Crystal  Symmetry  Case  Theory  Average lattice thermal conductivity at room temperature [W/m·K]  Lattice thermal conductivity perpendicular to the c axis at room temperature [W/m·K]  κph ∥ c at room temperature [W/m·K]  Lattice thermal conductivity (κxx + κyy + κzz)/3 at room temperature with one isotope per element [W/m·K]
trigonal calcium cadmium phosphide (CaCd2P2)  P-3m1, no. 164  -  PET-OMAD-S (machine-learned potential)  3.032  3.265  2.565  3.071
B4 MgSe  -  -1% biaxial strain in the (0001) plane  PET-OMat-S+D3(BJ) (machine-learned potential)  15.09  14.11  17.07  16.03